Task: estimate the r2SCAN+rVV10 with HSE06 band edges result for Al_i in InAlSb2 [P-4m2, #115] (in the growth that favours it most) (remark: further charges may be stable).
Answer: formation energy with Fermi level in mid gap 2.35 eV

Task: estimate the r2SCAN with HSE06 band edges result for a dysprosium atom occupying a tin lattice site in SnBe2GeAs4 [#82] (in the growth limit that most favours this defect).
Answer: formation energy with Fermi level in mid gap 2.11 eV

Task: estimate the r2SCAN+rVV10 with HSE06 band edges result for Mg on Al's site in In3AlSb4 [I-42m] (in the growth that favours it most).
Answer: formation energy with Fermi level in mid gap 0.31 eV

Task: estimate the r2SCAN with HSE06 band edges result for F on O's site in Li7TaO6 [R3] (site 9b at 0.05 0.68 0.09, in the growth that favours it most).
Answer: formation energy with Fermi level in mid gap -0.20 eV

Task: estimate the r2SCAN+rVV10 with HSE06 band edges result for Bi_Pb in PbIBr [Pnma, #62] (in the growth that favours it most) (remark: further charges may be stable).
Answer: formation energy with Fermi level in mid gap 1.11 eV

Q: What does r2SCAN with HSE06 band edges give for V_Nd in Ruddlesden–Popper Nd2Ti2O5S2 (in the growth that favours it most) (remark: further charges may be stable)?
A: The formation energy with Fermi level in mid gap is 2.61 eV.

Q: What does r2SCAN with HSE06 band edges give for interstitial Ge in Al2Ge2O7 [C2/c] (in the growth that favours it most) (remark: further charges may be stable)?
A: The formation energy with Fermi level in mid gap is 2.79 eV.

Q: What does r2SCAN+rVV10 with HSE06 band edges give for Hg_Ag in Ag2HgI4 [P-42m, #111] (in equilibrium with the phases into which the crystal would decompose) (remark: further charges may be stable)?
A: The formation energy with Fermi level in mid gap is 0.29 eV.

Task: estimate the r2SCAN with HSE06 band edges result for Li_i in Nb2O2(Se2O5)(SeO3)2 [Pc, #7] (in the growth that favours it most) (remark: further charges may be stable).
Answer: formation energy with Fermi level in mid gap 0.29 eV

Q: What does r2SCAN with HSE06 band edges give for interstitial H in IrSb2 [P21/c] (in the growth that favours it most) (remark: further charges may be stable)?
A: The formation energy with Fermi level in mid gap is 1.41 eV.

Task: estimate the r2SCAN with HSE06 band edges result for V_N in Ba4MgSi2N6 [Fddd, #70] (site 32h at 0.09 0.37 0.44, in the growth that favours it most) (remark: further charges may be stable).
Answer: formation energy with Fermi level in mid gap 0.63 eV

Task: estimate the r2SCAN with HSE06 band edges result for P_Si in Ag2ZnSiS4 [Pmn21, #31] (in the growth that favours it most).
Answer: formation energy with Fermi level in mid gap 1.04 eV